Crystal  Symmetry  Case  Functional  Remark  Result
radium strontium selenide Ra$_2$SrSe$_3$  P$\bar{3}$m1  Br-on-Se substitution (BrSe), Wyckoff 1b, (x, y, z) = (0, 0, 0.5)  HSE06  -  (0/+) charge transition level above the VBM 2.92 eV; (0/+) charge transition level below the CBM 0.04 eV
potassium copper mercury bromide K$_2$Cu$_2$HgBr$_6$  C2/m  -  r2SCAN+rVV10  -  distance to the convex hull 60 meV per atom; E$_{coh}$ per atom 2.74 eV per atom; mass density 4.49 g/cm3; ΔE$_f$ with SOC -0.942 eV per atom
NbPt3Al2  P4/mmm  -  r2SCAN  -  η of the EFG at Nb 0.00; principal EFG component V$_{zz}$ at the Al site -0.61 ×10²¹ V/m²; η of the EFG at Al 0.00
La-Ru-In compound LaRuIn  Pnma  -  r2SCAN  -  intensity reflection coefficient at 450 nm 58 %; intensity reflection coefficient at 550 nm 56 %; intensity reflection coefficient at 633 nm 55 %; intensity reflection coefficient at 650 nm 55 %
Ba2PuPoO6  C2/m  -  r2SCAN  -  minimum plutonium–oxygen bond distance d$_{min}$ 2.22 Å; minimum polonium–oxygen bond distance d$_{min}$ 2.24 Å; minimum barium–oxygen bond distance d$_{min}$ 2.70 Å
BiAlSe2F4  Cmme  -  r2SCAN+rVV10  -  enthalpy of formation -2.3 eV per atom
Ge$_3$C (11$\bar{2}$0) surface  R$\bar{3}$m  3.6 Å thick film  PBEsol  -  surface ionization potential 4.5 eV
BaGa$_2$Ge$_2$O$_8$  P2$_1$/c  K-on-Ba substitution (KBa)  HSE06  further charges may be stable  (-/0) charge transition level above the VBM 0.84 eV; (-/0) charge transition level below the CBM 4.48 eV
Pd6Sn2Ge  P-62m  -  r2SCAN  -  modulus of rigidity 42.5 GPa; E 117 GPa; Poisson ratio 0.37; mass density 10.7 g/cm3; modulus of hydrostatic compression 147 GPa; universal anisotropy factor A$_U$ 1.3
zirconium tin germanide Zr$_5$Sn$_3$Ge  P6$_3$/mcm  -  r2SCAN  -  ε$_1$ at 633 nm 6.0; dielectric loss factor ε″ at 633 nm wavelength 22
TiPdAl2  P4/mmm  -  r2SCAN  -  Fermi-level DOS projected onto Ti 3d orbitals (per eV per Ti atom) 0.78; Fermi-level DOS projected onto Pd 4d orbitals (per eV per Pd atom) 0.15; Fermi-level DOS projected onto Al 3p orbitals (per eV per Al atom) 0.16
tetragonal Fe$_3$B (101) surface  I$\bar{4}$  terminated by a half layer of Fe over FeB  r2SCAN  -  electron work function 4.4 eV
Mn-Pd compound MnPd$_7$  Cmmm  (110) facet, terminated by a half layer of Pd over Pd, Pd, Pd and Mn  r2SCAN  -  surface energy per unit area 1.8 J m⁻²
lanthanum rhodium carbide La$_3$RhC$_4$  C2/m  -  r2SCAN  -  small-sphere absorption in water over the 400–700 nm range 22 μm²/μm³; small-sphere absorption in water over the 700–1350 nm range 6.6 μm²/μm³
CaWF6  Fm-3m  -  PET-MAD-S 1.6 (machine-learned potential)  without LO-TO splitting  highest phonon wavenumber at q = 0 (without LO–TO splitting) 663 1/cm
ordered Ta$_2$In$_{0.5}$Al$_{0.5}$C  P$\bar{6}$m2  -  r2SCAN  -  Ta 5d PDOS per atom integrated over occupied states 3.9; occupied Ta 5d band center relative to the Fermi level -3.59 eV; In 5s PDOS per atom integrated over occupied states 1.0; occupied In 5s band center relative to the Fermi level -6.50 eV; In 5p PDOS per atom integrated over occupied states 2.2; occupied In 5p band center relative to the Fermi level -3.95 eV
iridium oxide IrO$_3$  R$\bar{3}$c  -  r2SCAN+rVV10  -  mass density 9.53 g/cm3; E$_{coh}$ per atom 4.69 eV per atom; density of states at the Fermi level 0.43 per eV per atom
ordered YGa$_{0.5}$Al$_{0.5}$N$_2$  C2/m  -1% [010] uniaxial strain  PBEsol  -  theoretical band gap 1.0 eV
sodium americium fluoride Na$_3$AmF$_8$  I4/mmm  -  r2SCAN  -  minimum americium–fluorine bond distance d$_{min}$ 2.17 Å; minimum sodium–fluorine bond distance d$_{min}$ 2.38 Å
titanium indium antimonide Ti$_6$InSb$_2$  P$\bar{6}$2m  -  SevenNet-l3i5 (machine-learned potential)  doubtful: it relaxed to a cell whose proportions differ from the given one's by over 8%  bulk modulus K 114 GPa
barium cerium magnesium sulfide Ba$_3$CeMgS$_6$  R$\bar{3}$c  -  HSE06  -  theoretical band gap 2.2 eV
aluminum titanium oxide Al$_4$TiO$_8$  C2/m  -  r2SCAN  -  frequency of the most intense Raman mode 895 1/cm; area percentage of the strongest Raman peak 32; Raman efficiency dS/dΩ of the most intense line 67 ×10⁻⁹ per cm per sr; combined scattering efficiency of all Raman-active modes 210 ×10⁻⁹ per cm per sr; average high-frequency dielectric constant ε$_∞$ 3.48
sodium scandium uranium sulfide Na$_3$ScU$_2$S$_6$  C2/m  -  r2SCAN  -  net magnetic moment μ 0.5 μB per atom
silver zinc scandium fluoride Ag$_2$ZnScF$_7$  Imm2  -  r2SCAN  signs depend on the cell's orientation  second-order NLO tensor element d$_{32}$ 0.13 pm/V; second-order NLO tensor element d$_{33}$ 0.13 pm/V; second-order NLO tensor element d$_{31}$ 0.10 pm/V